r2SCAN gives Zr$_3$Ag$_2$Al$_7$ intermetallic (space group R-3m) a unit-cell volume (hexagonal axes, 36 atoms) of 627.1 Å³.
r²SCAN+U gives the yttrium iron oxide YFe$_4$O$_6$ (space group R-3m) a unit-cell volume (hexagonal axes, Z = 3) of 480.5 Å³.
r²SCAN+rVV10 gives Rb$_2$Zr(BO$_3$)$_2$ (space group R-3m) a unit-cell volume (hexagonal axes) of 448.1 Å³, a number of atoms in the cell of 33 and a volume per atom of 13.58 Å³.
rigid-ion Morse (force field) gives K2NiF4-type Sr$_2$TiO$_4$ a unit-cell volume (Z = 2) of 193.8 Å³.
vdW-DF-cx gives rocksalt TaC (space group Fm-3m) a unit-cell volume (8 atoms) of 88.42 Å³.
PET-MAD-S 1.6 (machine-learned potential) predicts that ZnSO$_4$ (space group Pnma) has a unit-cell volume of 274.0 Å³ and a number of formula units Z of 4.
PBEsol gives the zirconium tantalum chromium carbide ZrTaCrC (space group P-6m2) a unit-cell volume (8 atoms) of 112.9 Å³.
r2SCAN gives AcCo2Si2 (space group I4/mmm) a unit-cell volume (Z = 2) of 175.7 Å³.
r2SCAN gives the strontium chromium tungsten oxide Sr$_2$CrWO$_6$ (space group I4/mmm) a unit-cell volume (Z = 4) of 481.2 Å³.
r²SCAN+U predicts that the cesium titanium fluoride Cs$_4$Ti$_3$F$_{13}$ (space group I-4m2) has a unit-cell volume (40 atoms) of 746.8 Å³.
r²SCAN+U+rVV10 predicts that Cs$_3$Mo$_2$Br$_3$Cl$_6$ (space group R3m) has a unit-cell volume (hexagonal axes, 42 atoms) of 1285 Å³.
PET-MAD-S 1.6 (machine-learned potential) gives the molybdenum tungsten oxide Mo$_3$WO$_{12}$ (space group Cm) a unit-cell volume (32 atoms) of 451.7 Å³ and a volume per atom of 14.12 Å³.
PBEsol predicts that the zirconium titanium nitride Zr$_3$TiN$_4$ (space group Pm-3m) has a unit-cell volume of 90.19 Å³ and a number of formula units Z of 1.
r²SCAN+D3(BJ) gives W$_2$Nb$_2$S$_7$Se (space group Pm) a unit-cell volume of 228.1 Å³ and a number of atoms in the cell of 12.
r2SCAN predicts that Rh3IrAl4 (space group Im-3m) has a unit-cell volume (16 atoms) of 212.2 Å³.
r2SCAN predicts that the cadmium gallium telluride CdGa$_5$Te$_6$ (space group Cm) has a unit-cell volume of 765.1 Å³ and a number of atoms in the cell of 24.